DFT results

1. Ti2Ga3Al4 (C2/m): r2SCAN 3p orbital population per Al atom (occupied states) 2.1, mean energy of the filled aluminum 3p states measured from the Fermi level -3.84 eV
2. Li5BrCl4 (C2/m): r2SCAN 4p orbital population per Br atom (occupied states) 5.7, mean energy of the filled bromine 4p states measured from the valence band edge -1.27 eV, 3p orbital population per Cl atom (occupied states) 5.8, mean energy of the filled chlorine 3p states measured from the valence band edge -1.96 eV
3. BiIn2Ba8 (C2/m, #12): r2SCAN 5p orbital population per Ba atom (occupied states) 6.0, mean energy of the filled barium 5p states measured from the Fermi level -14.68 eV, 5s orbital population per In atom (occupied states) 1.7, mean energy of the filled indium 5s states measured from the Fermi level -4.93 eV, 5p orbital population per In atom (occupied states) 3.6, mean energy of the filled indium 5p states measured from the Fermi level -0.85 eV
4. Lu2CrH6 (Fm-3m): r2SCAN 1s orbital population per H atom (occupied states) 1.1, mean energy of the filled hydrogen 1s states measured from the valence band edge -4.99 eV